SnP3 (R-3m, no. 166), conduction electrons by HSE06 + SOC -> Seebeck coefficient at 300 K and a carrier concentration of 1e+18 cm⁻³ 2 uV/K, Seebeck coefficient at 300 K and a carrier concentration of 1e+19 cm⁻³ 2 uV/K, Seebeck coefficient at 300 K and a carrier concentration of 1e+20 cm⁻³ 3 uV/K, Seebeck coefficient at 300 K and a carrier concentration of 1e+21 cm⁻³ 4 uV/K
Co4Tc3Si (I4/mmm, no. 139) by r²SCAN -> heat of formation 0.0 eV/atom
Sn2K2S3 (I213, no. 199) by r2SCAN+rVV10 -> principal EFG component Vzz at the K site 0.89 ×10²¹ V/m², η of the EFG at K 0.00, modulus of the potassium nuclear quadrupole coupling e²Qq/h 1.30 MHz, highest K NQR frequency 0.649 MHz, principal EFG component Vzz at the Sn site -11.7 ×10²¹ V/m², η of the EFG at Sn 0.00
Cs2Al2O9P2 (P-1, no. 2), conduction electrons by r2SCAN + SOC -> Seebeck coefficient at 600 K and a carrier concentration of 1e+18 cm⁻³ -484 uV/K, Seebeck coefficient at 600 K and a carrier concentration of 1e+19 cm⁻³ -288 uV/K, Seebeck coefficient at 600 K and a carrier concentration of 1e+20 cm⁻³ -117 uV/K
ZnTa2O6 (C2/m) by HSE -> calculated E_gap 5.6 eV; vs expt.: ZnTa2O6 (Pbcn): band gap = 4.36 eV
AlCuOSe (P4/nmm, no. 129), neutral Cu vacancy, Cu-rich chemical potentials by r²SCAN -> defect formation energy -0.9 eV
Ni4PdCo (Cmmm, no. 65), +1.5% (001) biaxial strain by HISS (remark: doubtful: the cell isn't fully relaxed) -> calculated E_gap 0.0 eV
Sn2PtCa (P21/m, no. 11) by r²SCAN -> plasma frequency 4.49 eV, root-mean-square Fermi velocity 7.04 ×10⁵ m/s, resistivity–mean free path product (ρλ) 18.0 ×10⁻¹⁶ Ω m², min. plasma freq. 3.48 eV, ωp,max 5.04 eV, product of bulk resistivity and mean free path (ρ0λ) along the optimal axis 14.4 ×10⁻¹⁶ Ω m²
monoclinic WMgO4, Al substitutional on Mg by HSE (remark: further charges may be stable) -> donor level (+1/0) above Ev 4.17 eV, donor level (+1/0) below Ec 0.67 eV
GaScY (P4/nmm, no. 129) by GGA-PBEsol -> elastic constant C33 97.31 GPa, elastic constant C44 26.69 GPa, ħω_p (directional average) 2.403 eV, Drude plasma frequency for light polarized in the basal plane 2.458 eV, c-axis Drude plasma frequency 2.290 eV, directionally averaged resistivity–mean free path product 15.62 10⁻¹⁶ Ω m²
CuIr2Nb (P4/mmm, no. 123) by r²SCAN -> lowest optical phonon frequency at Γ (imaginary shown as negative) 82.05 cm^-1
Ga2Sr4O7 (P21/c, no. 14), (010) surface plane by r²SCAN (remark: perhaps lowered by a distortion) -> surface energy 1.0 J m⁻²